Calculated properties

r2SCAN+rVV10 run on LuCoGeH2 (P-6m2, hexagonal) finished: calculated density = 9.30 g cm⁻³, formation energy with respect to competing phases = 74 meV per atom, atomization energy per atom = 4.16 eV atom⁻¹, DOS(E_F) = 0.37 per eV per atom
DFT (r2SCAN) run on Ag2ScVS4 (Pmma) finished: calculated density = 4.27 g cm⁻³, formation energy with respect to competing phases = 32 meV per atom, atomization energy per atom = 4.37 eV atom⁻¹
DFT-PBE run on YOs3Si2 (P6/mmm, hexagonal) finished: calculated density = 12.08 g cm⁻³, formation energy with respect to competing phases = 174 meV per atom, atomization energy per atom = 6.84 eV atom⁻¹, DOS(E_F) = 0.92 per eV per atom
DFT (r2SCAN) run on LiCu2 (I4/mmm, tetragonal) finished: calculated density = 6.11 g cm⁻³, formation energy with respect to competing phases = 59 meV per atom, atomization energy per atom = 3.10 eV atom⁻¹, DOS(E_F) = 0.28 per eV per atom
DFT-PBEsol run on Pd8Pt11Zn5 (P4/mmm) finished: calculated density = 15.90 g cm⁻³, DOS(E_F) = 0.82 per eV per atom
r2SCAN+rVV10 run on Fe2Ga3S7 (P1, triclinic) finished: calculated density = 3.62 g cm⁻³, atomization energy per atom = 4.05 eV atom⁻¹
DFT (r2SCAN) run on K4Ge2Os2O11 (R-3m, rhombohedral) finished: calculated density = 5.53 g cm⁻³, formation energy with respect to competing phases = 108 meV per atom, atomization energy per atom = 4.67 eV atom⁻¹
r2SCAN+U run on TaF5 (I4/m) finished: calculated density = 5.42 g cm⁻³; vs experimental value: TaF5 (C2/m): density = 5 g/cm³
DFT-PBEsol run on Ti2Nb2As3 (I213) finished: calculated density = 7.41 g cm⁻³, DOS(E_F) = 0.93 per eV per atom
r2SCAN+rVV10 run on CsNaSn2Se5 (P-1, triclinic) finished: calculated density = 4.70 g cm⁻³, atomization energy per atom = 3.29 eV atom⁻¹
DFT-PBE run on PdP2O6 (I4122, tetragonal) finished: calculated density = 1.70 g cm⁻³, formation energy with respect to competing phases = 58 meV per atom, atomization energy per atom = 4.91 eV atom⁻¹
r2SCAN+rVV10 run on H10BPO9 (P1) finished: calculated density = 2.04 g cm⁻³, formation energy with respect to competing phases = 33 meV per atom, atomization energy per atom = 4.25 eV atom⁻¹